Calculated properties

With r2SCAN meta-GGA, we obtain for Ti2Co2Au (space group P4/mbm, No. 127) a formation enthalpy of -0.31 eV/atom.

With r²SCAN shifted to the HSE06 gap, we obtain for CsGdO2 (space group P63/mmc, No. 194) a long-wavelength limit of the optical refractive index n_∞ of 1.95, an electronic part of the relative permittivity (ε_el) of 3.79, a real refractive index (589 nm) of 1.99, a birefringence in the long-wavelength limit of 0.054, a birefringence value (Δn) at λ = 589 nm of 0.055 and a V-number of 35.

Calculations on electrons in Cs2CO3 (space group Pnma) with HSE06 with spin–orbit coupling yield a Seebeck coefficient S at T = 900 K and doping concentration 1e+18 cm⁻³ of -564 μV/K, a Seebeck coefficient S at T = 900 K and doping concentration 1e+19 cm⁻³ of -367 μV/K and a Seebeck coefficient S at T = 900 K and doping concentration 1e+20 cm⁻³ of -181 μV/K.

Calculations on SrCa2SSe2 (space group Immm, No. 71) (under biaxial strain of -3.6% in the (001) plane) with DFT-LDA yield an energy relative to the unstrained structure of 25.53 meV/atom and an average in-plane stress (tensile positive) of -4.766 GPa.

Calculations on PbFeBr5 (space group C2/c, No. 15) with HSE06 hybrid DFT yield a calculated bandgap of 1.70 eV.

With r²SCAN+U, we obtain for NiAsO3 (space group P1, No. 1) a net spin moment of 0.00 Bohr magnetons per atom.

With MACE-MPA-0 (machine-learned potential), we obtain for W2P3 (space group P-6m2, No. 187) a formation enthalpy of -0.32 eV/atom.

With rVV10, we obtain for niobium arsenide (space group I41md, No. 109) a formation enthalpy of -0.56 eV/atom.

With r²SCANh, we obtain for lithium triniobate (space group P21/c, No. 14) a formation enthalpy of -2.88 eV/atom.

Calculations on HgCdAt4 (space group P-4m2, No. 115) with r²SCAN+rVV10 yield a ⟨q_Bader⟩(Hg) of 0.29 e, a ⟨q_Bader⟩(Cd) of 0.69 e and a ⟨q_Bader⟩(At) of -0.25 e.

With r²SCAN+rVV10 with HSE06 band edges, we obtain for GeO2(101) (rutile type) covered by Ag(111) a Schottky barrier height for electrons of 0.43 eV.

With r²SCAN+rVV10, we obtain for NbP(101) deposited on RbGeI3(100), lattice match 3 a minimum distance across the interface d_min of 2.36 Å and an interface dipole barrier of -0.784 eV.